{"formula": "intermetallic CaRhIn", "sg": "Pnma, no. 62", "xc": "r2SCAN", "unit cell volume (Z = 4) [Å³]": 261.6}
{"formula": "Zn6S5O", "sg": "Pm, no. 6", "xc": "r2SCAN50+SOC", "unit cell volume [Å³]": 217.3, "number of formula units Z": 1}
{"formula": "zirconium disilicide", "sg": "P6_222, no. 180", "xc": "r2SCAN", "unit cell volume [Å³]": 149.6, "number of atoms in the cell": 9}
{"formula": "NaCa3CoO6", "sg": "C2/c", "xc": "r2SCAN", "unit cell volume [Å³]": 532.0, "number of formula units Z": 4}